First-principles data

r2SCAN predicts that Zr5N2 (space group C2/c) has a bulk resistivity at room temperature of 97.9 μΩ-cm. r2SCAN gives Nd2Sn2O7 (space group Fd-3m) (at 300 K) a median heat-carrier MFP of 93 nm, a median velocity of the phonons responsible for heat conduction of 3.4 km/s and a median relaxation time τ of the heat carriers of 26 ps. r2SCAN gives a neutral Mg interstitial in MgYZn4 (space group P6/mmm) (36-atom cell, from the pure elements) a defect formation energy of 1.21 eV. r2SCAN gives orthorhombic AlAuZr (space group No. 62) a magnetic moment per atom of 0.18 μB per atom.